Simulation summary

Task: estimate the MACE-MPA-0 (machine-learned potential) result for tetragonal Au2 Ge1 Mg1 O4 [I-4] (same cell size and shape as MgAg2GeO4).
Answer: lowest Γ-point phonon frequency excluding acoustic modes (imaginary reported as negative) -93.65 1/cm

Task: estimate the SevenNet-0 (machine-learned potential) result for rhombohedral C2 Cd1 Ni1 O6 [R-3].
Answer: lowest Γ-point phonon frequency excluding acoustic modes (imaginary reported as negative) 119.6 1/cm

Q: What does LDA give for SnGe5 [Imm2]?
A: The lowest Γ-point phonon frequency excluding acoustic modes (imaginary reported as negative) is 65.53 1/cm.

Q: What does HSE give for orthorhombic H4 Pd1 Sr1 [Immm] (+1.5% [001]/[100] shear strain)?
A: The lowest Γ-point phonon frequency excluding acoustic modes (imaginary reported as negative) is 102.4 1/cm.

Task: estimate the r²SCAN result for rhombohedral C1 Mg1 N2 [R-3m].
Answer: lowest Γ-point phonon frequency excluding acoustic modes (imaginary reported as negative) 260.6 1/cm, average high-frequency dielectric constant 3.208, mean long-wavelength refractive index 1.791 and signed birefringence (nε − nω) 0.505

Q: What does GGA-PBEsol give for cubic Ag1 Au1 Sn1 [F-43m]?
A: The lowest Γ-point phonon frequency excluding acoustic modes (imaginary reported as negative) is 110.9 1/cm, the electron-phonon mass enhancement parameter λ is 1.000 and the electron mean free path (EMFP) at 300 K is 5.426 nm.

Task: estimate the GGA-PBEsol result for rhombohedral ordered CuS0.8Te0.2 [R3m].
Answer: lowest Γ-point phonon frequency excluding acoustic modes (imaginary reported as negative) 33.04 1/cm

Task: estimate the HSE result for Cs2NaHgF6 [Fm-3m] (at 4 GPa).
Answer: lowest Γ-point phonon frequency excluding acoustic modes (imaginary reported as negative) -495.2 1/cm

Q: What does LDA give for tetragonal Ba2 Br1 H2 I1 [P4mm]?
A: The lowest Γ-point phonon frequency excluding acoustic modes (imaginary reported as negative) is 63.53 1/cm, the average high-frequency dielectric constant is 4.636, the mean long-wavelength refractive index is 2.153 and the signed birefringence (nε − nω) is -0.005.

Task: estimate the GGA-PBEsol result for trigonal Cd1 Pb4 S6 Sn1 [P-3m1].
Answer: lowest Γ-point phonon frequency excluding acoustic modes (imaginary reported as negative) 30.69 1/cm

Q: What does SG4 give for Zr3Ga [Pm-3n]?
A: The lowest Γ-point phonon frequency excluding acoustic modes (imaginary reported as negative) is 120.0 1/cm.

Q: What does r²SCAN give for orthorhombic BaTiO3?
A: The lowest Γ-point phonon frequency excluding acoustic modes (imaginary reported as negative) is -74.13 1/cm, the average high-frequency dielectric constant is 5.295 and the mean long-wavelength refractive index is 2.301.
Experimentally, BaTiO3 (Amm2) has a refractive index of 2.395 (orthorhombic, at 589 nm, least principal value). Experimentally, BaTiO3 (P4mm) has an electronic permittivity of 5.76 (approximate, square of visible refractive index 2.4).